First-principles data

Na2CdH4 (P21/m) | DFT-r2SCAN | enthalpy of formation: -0.12 eV atom⁻¹
cesium mercury bromide (CsHgBr3) (Pm-3m) | DFT-r2SCAN | enthalpy of formation: -1.27 eV atom⁻¹
Ba3O(CO4) (C2/m) | DFT-r2SCAN | enthalpy of formation: -2.54 eV atom⁻¹
tantalum niobium nitride (TaNb2N3) (P-62m) | PET-OMat-S (machine-learned potential) | enthalpy of formation: -1.09 eV atom⁻¹
Na-Ca-Pt-Al compound NaCaPtAl (R3m) | DFT-r2SCAN | enthalpy of formation: -0.56 eV atom⁻¹
Pt2CuAl (P3m1) | PET-OMat-S (machine-learned potential) | enthalpy of formation: -0.33 eV atom⁻¹
Li-Ca-Ir compound LiCaIr (F-43m) | DFT-r2SCAN | enthalpy of formation: 0.11 eV atom⁻¹
Ni2AlSi (P4/mmm) | DFT-r2SCAN | enthalpy of formation: -0.54 eV atom⁻¹
ZrCuSiAs-type LaZnAsO (P4/nmm) | DFT-r2SCAN | enthalpy of formation: -2.09 eV atom⁻¹
Ba-Pb compound Ba5Pb3 (I4/mcm), spin polarization neglected | DFT-r2SCAN | enthalpy of formation: -0.74 eV atom⁻¹
lutetium bismuth oxide (LuBiO3) (P21/m) | r²SCANh | enthalpy of formation: -2.50 eV atom⁻¹
hafnium titanium carbide (Hf2TiC3) (P-3m1) | DFT-PBE | enthalpy of formation: -0.99 eV atom⁻¹
calcium vanadium oxide (Ca2VO4) (Cmce) | DFT-r2SCAN | enthalpy of formation: -3.07 eV atom⁻¹
potassium manganese oxide (KMn3O6) (Cmcm) | r²SCAN+U | enthalpy of formation: -1.97 eV atom⁻¹
francium yttrium actinium sulfide (Fr2YAcS4) (R-3m) | DFT-r2SCAN | enthalpy of formation: -2.08 eV atom⁻¹
AlB6N7 (Fmm2) | PET-OMat-S+D3(BJ) (machine-learned potential) | enthalpy of formation: -1.20 eV atom⁻¹